Crystal & Symmetry & Functional & Conventional cell volume [Å³] & Number of atoms in the cell \\
\hline
Nb$_3$W & P4/mmm & r²SCAN & 69.35 & 4 \\